DFT results

1. V5MoSi2 (P-4m2): GGA-PBEsol reflectance at 589 nm 57.38 %, refractive index at 193 nm 1.526